{"compound": "Sc6P2S3", "space_group": "C2/m", "method": "DFT (r2SCAN)", "B_0 [GPa]": 91}
{"compound": "monoclinic Sr2InPaO6(110) surface", "space_group": "P21/c, monoclinic", "method": "DFT (r2SCAN)", "surface energy γ [J/m2]": 1.09}
{"compound": "CdBiSb", "space_group": "C2", "method": "r2SCAN+rVV10", "elastic modulus c46 [GPa]": 2.7}
{"compound": "tetragonal Ag4AuZn4", "space_group": "I4/mmm, tetragonal", "method": "DFT (r2SCAN)", "shear elastic modulus [GPa]": 21.6, "elastic modulus (E) [GPa]": 60.8, "negative ratio of transverse to axial strain": 0.41, "density [g/cm^3]": 10.4, "modulus of hydrostatic compression [GPa]": 108, "universal anisotropy factor A_U": 23}
{"compound": "tetragonal CeZrGe2O8", "space_group": "I-4m2, tetragonal", "method": "DFT (r2SCAN)", "principal EFG component V_zz at the Ce site [×10²¹ V/m²]": 13.3, "EFG asymmetry parameter η at the Ce site": 0.00, "principal EFG component V_zz at the Zr site [×10²¹ V/m²]": 2.91, "EFG asymmetry parameter η at the Zr site": 0.00, "Zr quadrupolar coupling constant C_Q (absolute value) [MHz]": 12.4, "Zr NQR frequency ν_NQR (highest line) [MHz]": 3.72}
{"compound": "hexagonal BaSn3O4", "space_group": "P-62c, hexagonal", "method": "DFT (r2SCAN)", "principal EFG component V_zz at the Ba site [×10²¹ V/m²]": -3.77, "EFG asymmetry parameter η at the Ba site": 0.00, "Ba quadrupolar coupling constant C_Q (absolute value) [MHz]": 21.5, "Ba NQR frequency ν_NQR (highest line) [MHz]": 10.8, "principal EFG component V_zz at the Sn site [×10²¹ V/m²]": -27.0, "EFG asymmetry parameter η at the Sn site": 0.47}
{"compound": "RbCuMgF6", "space_group": "Imma", "method": "DFT (r2SCAN)", "principal EFG component V_zz at the Rb site [×10²¹ V/m²]": 0.164, "EFG asymmetry parameter η at the Rb site": 0.54, "Rb quadrupolar coupling constant C_Q (absolute value) [MHz]": 0.531, "Rb NQR frequency ν_NQR (highest line) [MHz]": 0.278, "principal EFG component V_zz at the Cu site [×10²¹ V/m²]": 4.43, "EFG asymmetry parameter η at the Cu site": 0.12}
{"compound": "monoclinic RbKCrS3", "space_group": "C2/c, monoclinic", "method": "r2SCAN+rVV10", "effective density of states in the valence band at 300 K [cm⁻³]": 1.7e+20, "energy separation to the next valence band of the same spin [eV]": 0.00, "separation of the valence-band edges of the two spin channels [eV]": 0.09}
{"compound": "Pt(111) on a RbLaS2(10-14) substrate, coincidence cell 4", "method": "r2SCAN+rVV10", "shortest interatomic distance across the interface [Å]": 2.36, "interface dipole [eV]": 2.51}
{"compound": "orthorhombic Pd8Bi2P", "space_group": "Immm, orthorhombic", "method": "DFT (r2SCAN)", "colour parameter L*": 79, "color coordinate a*": -1, "colour coordinate b*": 8, "C*_ab": 8}
{"compound": "trigonal Sc3As2S", "space_group": "P-3m1, trigonal", "method": "DFT (r2SCAN)", "ω_p (E ∥ a) [eV]": 4.3, "ħω_p,c [eV]": 4.2}
{"compound": "orthorhombic VMn3Rh4", "space_group": "Pmmm, orthorhombic", "method": "DFT (r2SCAN)", "(ρλ)_max (worst transport axis) [×10⁻¹⁶ Ω m²]": 29.1, "transport spin polarization [%]": 27}